Crystal & Space group & Theory & Volume of the unit cell [Å³] & Number of formula units Z \\
\hline
orthorhombic Pt$_6$Pd$_2$Hf & Immm, #71 & r2SCAN meta-GGA & 280.4 & 2 \\